DFT results

According to PBEsol, elpasolite CrNaRb₂F₆ has a unit cell volume (Z = 4) of 591.5 Å³.
According to revPBE, rhombohedral GaScO₃ (R3c) has a unit-cell volume (hexagonal axes) of 337.4 Å³, a number of atoms in the cell of 30 and a volume per atom of 11.25 Å³.
According to r2SCAN, rhombohedral Cu₇Nb₆ (R3̄m) has a unit cell volume (hexagonal axes) of 563.2 Å³ and a number of atoms in the cell of 39.
According to r²SCAN+U, orthorhombic MnZnMgSiO₆ (Cmce) has a unit-cell volume (80 atoms) of 850.4 Å³ and a volume per atom of 10.63 Å³.
According to PBE, tetragonal SnHfSr₂O₆ (P4/mmm) has a volume of the unit cell (10 atoms) of 141.7 Å³.
According to PBEsol, cubic PdRhScMg (F4̄3m) has a cell volume V (16 atoms) of 253.2 Å³ and a volume per atom of 15.83 Å³.
At the PBE level, B2 ScAl (Pm-3m) shows a cell volume of 38.63 Å³, a number of atoms in the cell of 2 and a volume per atom of 19.32 Å³.
At the r2SCAN level, monoclinic CrBi₂CuO₆ (C2/m) shows a cell volume V (20 atoms) of 243.6 Å³.
According to PBEsol, tetragonal ordered ZnS₀.₅Se₀.₅ (P4̄m2) has a unit-cell volume of 82.76 Å³ and a number of atoms in the cell of 4.
According to r²SCAN+U, double perovskite strontium magnesium molybdate (P2₁/c) has a unit cell volume (20 atoms) of 246.2 Å³ and a volume per atom of 12.31 Å³.
At the r2SCAN level, tetragonal ZnCo₅Mn₄ (P4/mmm) shows a unit cell volume of 115.0 Å³ and a number of formula units Z of 1.
According to r²SCAN+rVV10, trigonal Sn₄NbS₈Se₂ (P3m1) has a volume of the unit cell of 343.7 Å³ and a number of atoms in the cell of 15.
According to PBEsol, orthorhombic RuTaTi₂O₈ (Immm) has a volume of the unit cell of 257.4 Å³ and a number of atoms in the cell of 24.
At the PBEsol level, MgSn3S4 (R-3m) shows a volume of the conventional unit cell (hexagonal axes, 24 atoms) of 535.7 Å³.
At the PBEsol level, tetragonal Cu₂HfSc₃ (P4/mmm) shows a volume of the unit cell (6 atoms) of 110.3 Å³.
At the PET-OMat-S (machine-learned potential) level, monoclinic Sc₂Ag₂SSe₃ (C2) shows a cell volume V (16 atoms) of 435.2 Å³.
According to HSE06, Ga4GeAs2Se (I-42m) has a unit cell volume of 375.6 Å³, a number of atoms in the cell of 16 and a volume per atom of 23.48 Å³.
At the PET-OMat-S (machine-learned potential) level, orthorhombic KNaH₂S₂ (Pccm) (remark: doubtful: it relaxed to a cell whose proportions differ from the given one's by over 8%) shows a cell volume (12 atoms) of 310.7 Å³.
At the PET-OMat-S (machine-learned potential) level, monoclinic Al₃Ag₃Co₂ (Cm) shows a unit cell volume (16 atoms) of 233.0 Å³ and a volume per atom of 14.56 Å³.
At the rev-vdW-DF2 level, orthorhombic PdSb₄ (Ccce) shows a unit-cell volume (20 atoms) of 504.4 Å³.
According to PBEsol, HfZrN2 (R-3m) has a unit cell volume (hexagonal axes) of 139.2 Å³ and a number of formula units Z of 3.
At the SevenNet-l3i5 (machine-learned potential) level, orthorhombic Ti₂ZrHfO₈ (Pmm2) shows a unit cell volume of 123.4 Å³, a number of formula units Z of 1 and a volume per atom of 10.28 Å³.
At the PBEsol level, trigonal AlGa₂In₃N₆ (P3m1) shows a volume of the unit cell (Z = 1) of 159.0 Å³ and a volume per atom of 13.25 Å³.
At the MS2 level, Ruddlesden-Popper Zr₂Ba₃S₇ (P4₂/mnm) shows a cell volume V (Z = 4) of 1285 Å³ and a volume per atom of 26.77 Å³.
At the vdW-DF-cx level, L10 CuNi shows a unit cell volume (2 atoms) of 21.79 Å³.
According to PET-MAD-S 1.6 (machine-learned potential), wurtzite mercuric sulfide has a conventional cell volume of 104.6 Å³ and a number of formula units Z of 2.
According to PET-OMAD-S (machine-learned potential), TaRu2Si (P4/mmm) has a cell volume of 55.32 Å³ and a number of atoms in the cell of 4.
According to PBEsol, rhombohedral Hf₇Ba₂Se₁₆ (R3̄) has a cell volume V (hexagonal axes) of 1906 Å³ and a number of formula units Z of 3.
At the PBE level, TaGe (P63/mmc) shows a volume of the conventional unit cell of 89.10 Å³, a number of atoms in the cell of 4 and a volume per atom of 22.28 Å³.
At the PBE level, orthorhombic Na₂FeO₄ (sodium ferrate) (Cmcm) shows a unit cell volume (28 atoms) of 397.9 Å³ and a volume per atom of 14.21 Å³.
According to PBEsol, SrCa3Rh6Zn2 (R3m) has a unit cell volume (hexagonal axes, 36 atoms) of 633.8 Å³.
At the PBE+D3(BJ) level, NbWS2Se2 (Pm) shows a unit-cell volume of 230.9 Å³ and a number of atoms in the cell of 12.